Computed values

r2SCAN+rVV10 predicts that CsTmS<sub>2</sub> (No. 166) has a vibrational entropy at 50 K of 22.4 J/(mol K), a vibrational entropy at 100 K of 57.6 J/(mol K), a vibrational entropy at 200 K of 111.6 J/(mol K), a vibrational entropy at 298 K of 148.4 J/(mol K), a vibrational entropy at 600 K of 216.0 J/(mol K) and a vibrational entropy at 1000 K of 266.4 J/(mol K).

r²SCAN predicts that V<sub>3</sub>Mn<sub>8</sub>Al (No. 156) has a hull distance of 242 meV per atom, a cohesive energy of 3.58 eV/atom, a DOS at the Fermi level of 0.76 per eV per atom, a γ<sub>bare</sub> of 21.6 mJ/(mol K²) and a crystallographic density D<sub>x</sub> of 6.50 g/cm3.

PBEsol+DMFT gives Al5Ni (P4/mmm) a Sommerfeld coefficient γ of 5.460 mJ/(mol K²).

r²SCAN gives LaNi<sub>2</sub>GeSb (No. 129) a hull distance of 8 meV per atom, a cohesive energy of 4.69 eV/atom, a DOS at the Fermi level of 0.45 per eV per atom, a γ<sub>bare</sub> of 5.30 mJ/(mol K²), a crystallographic density D<sub>x</sub> of 8.06 g/cm3 and a SOC-corrected formation energy of -0.761 eV/atom.

r²SCAN gives Mo2C (P-31m) a superconducting gap Δ of 2.5 meV, a relative spread of SC gap values of 30 %, a λ<sub>L</sub> of 60 nm, a coherence length of 17 nm, a phonon-enhanced Sommerfeld coefficient of 9.1 mJ/(K² mol of formula units) and a N(E<sub>F</sub>) for both spins of 0.64 per eV per atom. When Mo2C (alpha-Mo2C, orthorhombic, Pbcn) is measured, the Sommerfeld coefficient is 6.81 mJ/(mol K²) (polycrystal, nominal composition Mo0.65C0.35, calorimetry).

r²SCAN gives Y<sub>2</sub>Ge<sub>9</sub> (No. 59) a hull distance of 115 meV per atom, a cohesive energy of 4.18 eV/atom, a DOS at the Fermi level of 0.28 per eV per atom, a γ<sub>bare</sub> of 7.4 mJ/(mol K²) and a crystallographic density D<sub>x</sub> of 6.05 g/cm3.

r2SCAN+rVV10 gives Ag<sub>6</sub>TeS<sub>2</sub> (No. 12) a hull distance of 125 meV per atom, a cohesive energy of 3.05 eV/atom, a DOS at the Fermi level of 0.014 per eV per atom, a γ<sub>bare</sub> of 0.27 mJ/(mol K²), a crystallographic density D<sub>x</sub> of 6.40 g/cm3 and a SOC-corrected formation energy of 0.030 eV/atom.

r²SCAN predicts that Zn2GaO2N (Cmc21) has a vibrational entropy at 50 K of 7.2 J/(mol K), a vibrational entropy at 100 K of 30.6 J/(mol K), a vibrational entropy at 200 K of 79.2 J/(mol K), a vibrational entropy at 298 K of 120.6 J/(mol K), a vibrational entropy at 600 K of 210.6 J/(mol K) and a vibrational entropy at 1000 K of 283.8 J/(mol K).

r²SCAN predicts that Y2ZnS (Cmcm) has a hull distance of 0.0 meV per atom, a cohesive energy of 4.51 eV/atom, a DOS at the Fermi level of 0.58 per eV per atom, a γ<sub>bare</sub> of 5.48 mJ/(mol K²) and a crystallographic density D<sub>x</sub> of 5.11 g/cm3.

PBEsol+DMFT gives Pd<sub>2</sub>NiTe<sub>6</sub> (No. 162) a Sommerfeld coefficient γ of 9.036 mJ/(mol K²).

r²SCAN predicts that VNiAs (No. 62) has a hull distance of 0.0 meV per atom, a cohesive energy of 4.57 eV/atom, a DOS at the Fermi level of 0.41 per eV per atom, a γ<sub>bare</sub> of 2.91 mJ/(mol K²) and a crystallographic density D<sub>x</sub> of 7.72 g/cm3.

r2SCAN+U+rVV10 predicts that HgVBr3 (P-1) has a hull distance of 169 meV per atom, a DOS at the Fermi level of 0.25 per eV per atom, a γ<sub>bare</sub> of 2.95 mJ/(mol K²), a crystallographic density D<sub>x</sub> of 5.17 g/cm3 and a SOC-corrected formation energy of -0.734 eV/atom.

r²SCAN gives YTi<sub>2</sub>Pd<sub>8</sub> (No. 12) a hull distance of 76 meV per atom, a cohesive energy of 4.87 eV/atom, a DOS at the Fermi level of 0.56 per eV per atom, a γ<sub>bare</sub> of 14.4 mJ/(mol K²) and a crystallographic density D<sub>x</sub> of 9.79 g/cm3.

PBEsol+DMFT predicts that BaSrLa2Ni2O8 (Amm2) has a Sommerfeld coefficient γ of 21.29 mJ/(mol K²).

r²SCAN predicts that Mg<sub>4</sub>Ni<sub>5</sub>Sn<sub>6</sub> (No. 160) has a hull distance of 5 meV per atom, a cohesive energy of 3.55 eV/atom, a DOS at the Fermi level of 0.46 per eV per atom, a γ<sub>bare</sub> of 16.1 mJ/(mol K²), a crystallographic density D<sub>x</sub> of 6.49 g/cm3 and a SOC-corrected formation energy of -0.241 eV/atom.

PBEsol+DMFT predicts that W<sub>2</sub>TiAl (No. 131) has a Sommerfeld coefficient γ of 11.912 mJ/(mol K²).

r²SCAN gives ScZr<sub>3</sub>N (No. 221) a hull distance of 105 meV per atom, a cohesive energy of 5.95 eV/atom, a DOS at the Fermi level of 0.89 per eV per atom, a γ<sub>bare</sub> of 10.50 mJ/(mol K²) and a crystallographic density D<sub>x</sub> of 5.80 g/cm3.

r²SCAN gives NbNiGe (No. 62) a Cp at 300 K of 71.4 J/(mol K), a specific heat capacity at 300 K of 0.319 kJ/(kg K) and an electronic specific heat C<sub>el</sub> of 1.2 J/(mol K).

r²SCAN gives Ba2Ag5Al4Ge (Amm2) a hull distance of 13 meV per atom, a cohesive energy of 3.37 eV/atom, a DOS at the Fermi level of 0.29 per eV per atom, a γ<sub>bare</sub> of 8.3 mJ/(mol K²) and a crystallographic density D<sub>x</sub> of 6.20 g/cm3.

PBEsol+DMFT predicts that ScNiLiAl (Imm2) has a Sommerfeld coefficient γ of 9.956 mJ/(mol K²).

r²SCAN predicts that BaAuSn (No. 187) has a hull distance of 28 meV per atom, a cohesive energy of 3.69 eV/atom, a DOS at the Fermi level of 0.56 per eV per atom, a γ<sub>bare</sub> of 3.96 mJ/(mol K²), a crystallographic density D<sub>x</sub> of 8.01 g/cm3 and a SOC-corrected formation energy of -0.786 eV/atom.

PBEsol+DMFT gives the (101) facet of RbCo<sub>2</sub>Se<sub>2</sub> (No. 139) (thickness t = 11.0 Å) a Sommerfeld coefficient γ of 33.990 mJ/(mol K²).

PBEsol+DMFT predicts that Ru<sub>6</sub>CoCu (No. 200) has a Sommerfeld coefficient γ of 51.088 mJ/(mol K²).

PBEsol+DMFT gives the (100) facet of LaNiAgSi<sub>2</sub> (No. 129) (thickness t = 4.2 Å) a Sommerfeld coefficient γ of 6.550 mJ/(mol K²).

r2SCAN+U+rVV10 predicts that MnTeF<sub>2</sub> (No. 166) has a hull distance of 252 meV per atom, a DOS at the Fermi level of 0.30 per eV per atom, a γ<sub>bare</sub> of 2.84 mJ/(mol K²), a crystallographic density D<sub>x</sub> of 4.46 g/cm3 and a SOC-corrected formation energy of -1.963 eV/atom.

r²SCAN predicts that SrMgAg<sub>4</sub>Al<sub>2</sub> (No. 166) has a hull distance of 96 meV per atom, a cohesive energy of 2.94 eV/atom, a DOS at the Fermi level of 0.38 per eV per atom, a γ<sub>bare</sub> of 7.12 mJ/(mol K²) and a crystallographic density D<sub>x</sub> of 6.02 g/cm3.

r²SCAN predicts that Y<sub>3</sub>Mg<sub>3</sub>RhAl<sub>2</sub> (No. 189) has a hull distance of 53 meV per atom, a cohesive energy of 3.77 eV/atom, a DOS at the Fermi level of 0.84 per eV per atom, a γ<sub>bare</sub> of 17.91 mJ/(mol K²) and a crystallographic density D<sub>x</sub> of 4.01 g/cm3.

r2SCAN+rVV10 gives C<sub>8</sub>H<sub>4</sub>CuN<sub>2</sub>O<sub>4</sub> (No. 62) a vibrational entropy at 50 K of 23 J/(mol K), a vibrational entropy at 100 K of 72 J/(mol K), a vibrational entropy at 200 K of 160 J/(mol K), a vibrational entropy at 298 K of 236 J/(mol K), a vibrational entropy at 600 K of 424 J/(mol K) and a vibrational entropy at 1000 K of 610 J/(mol K).

PBEsol+DMFT gives ZrNi2P2 (I4/mmm) (-0.5% biaxial strain in the (100) plane) a Sommerfeld coefficient γ of 3.790 mJ/(mol K²).

r²SCAN gives CaPu<sub>2</sub>F<sub>7</sub> (No. 166) a hull distance of 63 meV per atom, a cohesive energy of 5.48 eV/atom, a DOS at the Fermi level of 0.87 per eV per atom, a γ<sub>bare</sub> of 20.5 mJ/(mol K²), a crystallographic density D<sub>x</sub> of 6.82 g/cm3 and a SOC-corrected formation energy of -3.952 eV/atom.

r²SCAN gives LaScNi<sub>4</sub> (No. 216) a hull distance of 62 meV per atom, a cohesive energy of 4.75 eV/atom, a DOS at the Fermi level of 0.38 per eV per atom, a γ<sub>bare</sub> of 5.40 mJ/(mol K²) and a crystallographic density D<sub>x</sub> of 7.80 g/cm3.

PBEsol predicts that CaAuO<sub>2</sub> (No. 12) has a lowest zone-center optical phonon frequency (negative if imaginary) of 76.23 cm⁻¹, an average high-frequency dielectric constant of 8.045, an average linear thermal expansion coefficient at 300 K of 10.50 10⁻⁶/K, a mean Gruneisen parameter ⟨γ⟩ (300 K) of 1.294, an isobaric heat capacity C<sub>p</sub> at T = 300 K of 84.84 J/(mol K) and a S_298.15 of 102.56 J/(mol K).